{"compound": "trigonal TiWP₂(112̄0) surface", "space_group": "P3̄m1", "system": "11.2 Å slab", "method": "PBEsol", "work function [eV]": 4.39}
{"compound": "4H-SiC", "space_group": "P63mc", "system": "H on C's site, site 2a at 0 0 0.19, in the growth that favours it most", "method": "r2SCAN with HSE06 band edges", "remark": "further charges may be stable", "formation energy with Fermi level at valence band top (charge +3) [eV]": 1.20, "formation energy with Fermi level at valence band top (charge +2) [eV]": 2.18, "formation energy with Fermi level at valence band top (charge +1) [eV]": 3.01, "formation energy with Fermi level at valence band top (charge 0) [eV]": 5.04, "formation energy with Fermi level at valence band top (charge -1) [eV]": 7.78, "formation energy with Fermi level at valence band top (charge -2) [eV]": 11.11}
{"compound": "monoclinic Ba₂LaTaO₆", "space_group": "C2/m", "method": "HSE06", "theoretical least direct gap [eV]": 5.23, "theoretical band gap with spin-orbit coupling [eV]": 5.09, "density [g/cm³]": 7.12, "energy above competing phases [meV/atom]": -14}
{"compound": "trigonal Mg₇In₄Sn", "space_group": "P3̄m1", "system": "neutral Mg_{In} (site 1 of 2), supercell of 48 atoms", "method": "HSE06", "density of states within about 0.4 eV of the Fermi level [states/eV per atom]": 0.297}
{"compound": "ZrCr₂/AlGaN₂(0001) metal-semiconductor junction", "method": "r²SCAN", "interface energy [J/m²]": -0.36}
{"compound": "W₅Si₃/Si(111) metal-semiconductor junction, with segregated P", "method": "r2SCAN with HSE06 band edges", "remark": "this method failed its lab check", "electron barrier [eV]": 0.38, "hole barrier [eV]": 0.74}
{"compound": "tetragonal HfFe₂Al₅", "space_group": "I4/mmm", "method": "r²SCAN", "electrons per atom (filled shells, Hf 5d)": 3.6, "band centre from the Fermi level (filled shells, Hf 5d) [eV]": -2.68, "electrons per atom (filled shells, Fe 3d)": 6.8, "band centre from the Fermi level (filled shells, Fe 3d) [eV]": -2.92, "electrons per atom (filled shells, Al 3p)": 2.3, "band centre from the Fermi level (filled shells, Al 3p) [eV]": -4.13}
{"compound": "rhombohedral Ba₂Sr(PO₄)₂", "space_group": "R3̄m", "method": "HSE06", "theoretical band gap [eV]": 7.17}
{"compound": "AuIn3As2Te2", "space_group": "P-4m2", "method": "BEEF-vdW", "lowest optical phonon at the zone centre (negative if imaginary) [cm⁻¹]": 11.41}
{"compound": "rock-salt CaTe(100) surface", "space_group": "Fm3̄m", "system": "CaTe-terminated, with CaTe beneath, from the bulk band edges", "method": "HSE06", "surface ionization energy [eV]": 5.01}
{"compound": "rhombohedral LaRh₂Pt", "space_group": "R3̄m", "method": "r²SCAN", "resistivity times mean free path along worst axis [×10⁻¹⁶ Ω m²]": 23.5}
{"compound": "monoclinic Sn₄AsI₃Br₂", "space_group": "C2/m", "method": "HSE06", "mean distance from I to its 3 nearest neighbours [Å]": 3.201, "mean distance from Br to its 3 nearest neighbours [Å]": 3.025}
{"compound": "RhSi electrode on a-HfO₂", "method": "r²SCAN", "remark": "a learned potential made the glass", "work function of the parted electrode [eV]": 4.71, "unrelaxed work of separation [J/m²]": 1.39}
{"compound": "orthorhombic Ni₅Al₃", "space_group": "Cmmm", "system": "+2% (010) biaxial strain", "method": "r²SCAN", "lowest optical phonon at the zone centre (negative if imaginary) [cm⁻¹]": 114.9}
{"compound": "CoPd3Au", "space_group": "Cm", "method": "r²SCAN", "sizes of spin moments (with spin-orbit coupling, Co) [μB]": 2.30, "net spin moment (with spin-orbit coupling) [μB per formula unit]": 2.75}
{"compound": "KVOF3", "space_group": "C2/m", "method": "r2SCAN+U shifted to the HSE06 gap", "refractive index at long wavelengths": 1.57, "electronic permittivity": 2.48, "refractive index at 589 nm": 1.59, "birefringence at long wavelengths": 0.244, "birefringence at 589 nm": 0.261, "Abbe number": 48}